r²SCAN predicts that BaSr(O$_2$)$_2$ [#12] has a volume of the unit cell of 187.1 Å³ and a number of formula units Z of 2.

PET-OMat-S (machine-learned potential) predicts that orthorhombic CuIr$_{2}$ScB$_{2}$ [Cmmm] has a volume of the unit cell of 150.3 Å³ and a number of atoms in the cell of 12.